| crystal | symmetry | method | result |
|---|---|---|---|
| SrCuZnGa2 | I-4m2 | GAM | unit cell volume (10 atoms) 211.9 Å³ |
| zirconium sulfide Zr2S3 | No. 148 | MACE-MPA-0 (machine-learned potential) | cell volume V (hexagonal axes) 629.4 Å³; number of atoms in the cell 30; volume per atom 20.98 Å³ |